According to r2SCAN+rVV10, Na2K3RbCl6 [C2/m, monoclinic] has a conventional cell volume of 678.2 Å³ and a number of atoms in the cell of 24. At the LDA level, Sn2As2Te5 [P-3m1, trigonal] shows a conventional cell volume (Z = 1) of 256.7 Å³. At the r²SCAN level, AlFe2Ge [Fm-3m, cubic] shows a conventional cell volume (Z = 4) of 183.3 Å³. According to rev-vdW-DF2, AgNa2AsO4 [I-4, tetragonal] has a conventional cell volume (16 atoms) of 227.0 Å³. At the SevenNet-0 (machine-learned potential) level, Ba2IrO4 [P4/mmm] shows a conventional cell volume (Z = 1) of 140.8 Å³. At the r²SCAN level, Fe3Mn4Mo [R-3m, rhombohedral] shows a conventional cell volume (hexagonal axes, Z = 3) of 324.2 Å³. At the r²SCAN level, zinc-blende ZnS shows a conventional cell volume of 156.4 Å³ and a number of formula units Z of 4. According to PBE, ReMg2LiN4 [Pmn2_1, orthorhombic] has a conventional cell volume of 206.7 Å³ and a number of atoms in the cell of 16. At the vdW-DF3-opt1 level, Mg2SrPAs [P3m1, trigonal] shows a conventional cell volume of 118.4 Å³ and a number of atoms in the cell of 5. According to PBEsol, CdPbTe2 [R-3m, rhombohedral] has a conventional cell volume (hexagonal axes) of 361.1 Å³ and a number of atoms in the cell of 12. At the r²SCAN level, Rh3MgCu4O8 [R-3m, rhombohedral] shows a conventional cell volume (hexagonal axes) of 553.0 Å³ and a number of atoms in the cell of 48. According to TM, Co2MnMg [P4/mmm, tetragonal] has a conventional cell volume (4 atoms) of 48.60 Å³ and a volume per atom of 12.15 Å³. According to r²SCAN, Rh2Li3H6 [I4/mmm, tetragonal] has a conventional cell volume of 181.3 Å³, a number of formula units Z of 2 and a volume per atom of 8.240 Å³. According to r²SCAN, SnCa2O4 [I4/mmm, tetragonal] has a conventional cell volume (14 atoms) of 192.9 Å³. According to PBEsol, SnPb [P4/mmm, tetragonal] has a conventional cell volume of 60.31 Å³ and a number of atoms in the cell of 2. According to r²SCAN, Y8GeSe3S3 [R-3m] has a conventional cell volume (hexagonal axes, 45 atoms) of 1084 Å³. According to r²SCAN, Y2Ba2S5 [P2_1/m, monoclinic] has a conventional cell volume of 502.7 Å³ and a number of atoms in the cell of 18. At the r²SCAN level, AgMg3 [Pmmn, orthorhombic] shows a conventional cell volume of 158.4 Å³ and a number of formula units Z of 2. At the r²SCAN level, β-SrBr2 shows a conventional cell volume (Z = 4) of 406.7 Å³. According to r2SCAN+D3(BJ)-ATM, defect stannite Ga2ZnSe4 has a conventional cell volume (14 atoms) of 331.2 Å³ and a volume per atom of 23.66 Å³. At the HSE06 level, Pt8MoTa [Cmmm, orthorhombic] shows a conventional cell volume of 306.1 Å³, a number of atoms in the cell of 20 and a volume per atom of 15.30 Å³. At the HSE06 level, Sc2SbS [R-3m, rhombohedral] shows a conventional cell volume (hexagonal axes, 12 atoms) of 252.8 Å³ and a volume per atom of 21.07 Å³. At the r²SCAN level, 3R-CuLaO2 shows a conventional cell volume (hexagonal axes) of 217.1 Å³, a number of formula units Z of 3 and a volume per atom of 18.09 Å³. According to PET-MAD-S 1.6 (machine-learned potential), ZrNbN2 [P-6m2, hexagonal] has a conventional cell volume (Z = 1) of 45.23 Å³.